Simulation summary

Calculations on YCl3 [C2/m] with r2SCAN+rVV10 yield a vibrational contribution to the entropy at 50 K of 26.0 J/(mol K), a vibrational contribution to the entropy at 100 K of 60.0 J/(mol K), a vibrational contribution to the entropy at 200 K of 113.2 J/(mol K), a vibrational contribution to the entropy at 298 K of 149.6 J/(mol K), a vibrational contribution to the entropy at 600 K of 216.8 J/(mol K) and a vibrational contribution to the entropy at 1000 K of 267.2 J/(mol K). Experiment gives it a standard entropy of 32.7 cal/(mol K) (CrCl3 type, 298 K). Calculations on Ni5Ge [Cmmm] with PBEsol+DMFT yield a coefficient of the T-linear term in the electronic heat capacity of 31.716 mJ/(mol K²). Calculations on Zr6RuAs2 [P-62m] with DFT (r2SCAN) yield an energy above hull (E_hull) of 62 meV per atom, an E_coh of 5.95 eV per atom, a D(E_F) of 1.07 per eV per atom, a band value of the electronic specific heat coefficient of 22.77 mJ/(mol K²) and a volumetric mass density of 7.40 g/cm³. With PET-OMat, harmonic, on a structure that the potential relaxed and DFT didn't, we obtain for RbSmGaH7 [P-1] an upper-to-lower edge frequency ratio of the lowest phonon band gap (machine-learning potential, 1 if no gap) of 1.06, a zero-point energy from a machine-learned potential of 126.4 meV per atom and a vibrational entropy at 298 K from a machine-learning potential of 200 J/(mol K).